La2MnPd3As4 in P-4m2 by DFT (r2SCAN) -> E_hull 34 meV per atom, cohesive energy of the solid 4.47 eV per atom, N(EF) 0.37 per eV per atom, Sommerfeld constant without mass enhancement 8.7 mJ/(mol K²), mass density 7.96 g/cm³
La3Pt2Ge4 in No. 12 by DFT (r2SCAN) -> E_hull 0.0 meV per atom, cohesive energy of the solid 5.41 eV per atom, N(EF) 0.45 per eV per atom, Sommerfeld constant without mass enhancement 9.45 mJ/(mol K²), mass density 8.69 g/cm³, formation energy E_f calculated with spin–orbit coupling (SOC) -1.105 eV per atom